DFT results

compound & space group & system & functional & remark & result \\
\hline
CuMnIrS$_{4}$ & Imma & - & r2SCAN meta-GGA & - & plasma energy 1.04 eV; root mean square (RMS) electron velocity on the Fermi surface 1.95 ×10⁵ m/s; λ × ρ$_{0}$ 95.8 ×10⁻¹⁶ Ω m²; lowest free-carrier plasma energy 0.92 eV; largest intraband plasma frequency 1.16 eV; ρλ product along the best axis 80.9 ×10⁻¹⁶ Ω m² \\
BaAl$_{4}$O$_{7}$ & C2/c & holes & HSE06+SOC & - & Seebeck coefficient α for a doping density of 1e+18/cm³ at 300 K 681 μV K⁻¹; Seebeck coefficient α for a doping density of 1e+19/cm³ at 300 K 482 μV K⁻¹; Seebeck coefficient α for a doping density of 1e+20/cm³ at 300 K 282 μV K⁻¹; Seebeck coefficient α for a doping density of 1e+21/cm³ at 300 K 65 μV K⁻¹ \\
ZnSn$_{2}$O$_{3}$ & P4mm & - & r2SCAN+D3(BJ) & - & electron effective mass 0.84 m0 \\
Cs$_{2}$SiH$_{6}$ & Fm$\bar{3}$m & - & HSE06 hybrid DFT & - & calculated bandgap energy 3.38 eV \\
HfTeO5 & C2/c & - & r2SCAN meta-GGA & - & energy above the ground-state hull 0.0 meV/atom; cohesive energy of the solid 5.45 eV atom⁻¹; mass density 7.34 g/cm^3; formation energy E$_{f}$ calculated with spin–orbit coupling (SOC) -2.173 eV atom⁻¹ \\
Cd3Se2Te & Imm2 & (100) surface, 13.2 Å film & DFT (PBEsol) & - & surface electron affinity 4.39 eV \\
Zn$_{2}$NiPaO$_{6}$ & C2/c & - & r2SCAN+U & - & plasma energy 0.35 eV; root mean square (RMS) electron velocity on the Fermi surface 1.08 ×10⁵ m/s; λ × ρ$_{0}$ 510 ×10⁻¹⁶ Ω m²; lowest free-carrier plasma energy 0.26 eV; largest intraband plasma frequency 0.41 eV; ρλ product along the best axis 421 ×10⁻¹⁶ Ω m² \\
MoAl & P$\bar{3}$m1 & - & r2SCAN meta-GGA & - & magnetic moment per atom 0.00 Bohr magnetons per atom \\
Rb$_{2}$Np(PO$_{4}$)$_{2}$ & P$\bar{3}$ & - & r2SCAN+U & - & calculated bandgap energy 2.63 eV \\
Pt2CuAl3 & Cmmm & - & rMS-RPBEl & doubtful: it includes the strain energy of another functional's geometry & formation enthalpy -0.80 eV atom⁻¹ \\
KNbO$_{3}$/Pb$_{0.5}$Sr$_{0.5}$HfO$_{3}$ heterostructure, strained to KTaO$_{3}$ (001) & - & - & a dielectric-dependent hybrid+SOC & - & VBM of the first layer relative to the second layer -0.776 eV; calculated bandgap of the first layer 2.902 eV; calculated bandgap of the second layer 3.877 eV \\
LaMgAgAl & F-43m & - & r2SCAN meta-GGA & - & plasma energy 4.71 eV; root mean square (RMS) electron velocity on the Fermi surface 7.13 ×10⁵ m/s; λ × ρ$_{0}$ 15.9 ×10⁻¹⁶ Ω m² \\